crystal, space group, theory, result
Hg3 Se1 Te4 Zn2, Immm, r²SCAN, conventional cell volume 510.7 Å³; number of atoms in the cell 20
FeCoPt, I4mm, PET-OMat-S (machine-learned potential), conventional cell volume 77.88 Å³; number of atoms in the cell 6; volume per atom 12.98 Å³
N2 Na1 Re1, P63/mmc, r²SCAN, conventional cell volume (8 atoms) 83.44 Å³
C1 Si1 Sn1, Imm2, HSE12s, conventional cell volume (12 atoms) 202.5 Å³
Cr1 F6 Ga1, P-3, r²SCAN, conventional cell volume (24 atoms) 276.9 Å³
Co2 Fe2 Ni3 Pt1, I4mm, PET-OMat-S (machine-learned potential), conventional cell volume (Z = 2) 187.5 Å³
Mo1 S1 Te1, Imm2, rev-vdW-DF2, conventional cell volume 532.7 Å³; number of atoms in the cell 24
MgHg4STe4, Imm2, PET-OMat-S (machine-learned potential), conventional cell volume 679.6 Å³; number of formula units Z 2
Ag1 Co3 Cr1 Se5, R3m, r²SCAN, conventional cell volume (hexagonal axes) 1274 Å³; number of formula units Z 6
La2 O6 U1, Fddd, r²SCAN, conventional cell volume (144 atoms) 2053 Å³
Au2 Hf1 S3, R-3m, r2SCAN+rVV10, "conventional cell volume (hexagonal axes, Z = 3) 362.0 Å³"
As2 Ge1 Mg2 P2 Pb1, C2, DFT-LDA, conventional cell volume 395.9 Å³; number of formula units Z 2
Ge1 Hf1 Mn1, P-62m, SevenNet-0 (machine-learned potential), conventional cell volume 144.5 Å³; number of formula units Z 3
TaSi, Fm-3m, PET-OMat-S (machine-learned potential), conventional cell volume 136.9 Å³; number of atoms in the cell 8
L10 CoPt, -, MACE-MPA-0 (machine-learned potential), conventional cell volume 27.05 Å³; number of formula units Z 1
C8 Ge3 Sn1, P3m1, GGA-PBEsol, conventional cell volume 126.3 Å³; number of formula units Z 1